| Compound | Space group | Method | Remark | Result |
|---|---|---|---|---|
| La2ZrCu | No. 65 | r²SCAN | - | net moment m per formula unit 0.00 Bohr magnetons |
| Mn2AlSb | No. 4 | r²SCAN | another spin order may be lower | net moment per formula unit 5.31 μB |
| MoFeB2 | Pmc21 | r²SCAN | another spin order may be lower | total spin moment 2.33 μB/formula unit |
| Co4Cu | No. 87 | r2SCAN+rVV10 | - | net moment 7.40 μB/formula unit |
| LuTaO4 | No. 88 | r2SCANh | - | net magnetic moment 0.00 μB per formula unit |
| spinel MgTi2O4 | - | r²SCAN | other calculations of this phase find no net moment | magnetic moment 1.92 μB per formula unit |
| SrMnP2 | No. 11 | r²SCAN | - | total spin moment 0.00 μB/formula unit |
| BaCu3Ge2 | No. 12 | r²SCAN | - | magnetic moment 0.00 μB/formula unit |
| Y3Pt5Cu2 | No. 127 | r²SCAN | - | net magnetic moment 0.00 μB per formula unit |
| TaNiCo4 | No. 216 | TM | another spin order may be lower | net magnetisation 4.79 μB per formula unit |
| SrHf2O5 | No. 70 | r²SCAN | - | magnetic moment per formula unit 0.00 μB |
| Tl5PbSi3 | No. 160 | r²SCAN | - | net moment m per formula unit 0.00 Bohr magnetons |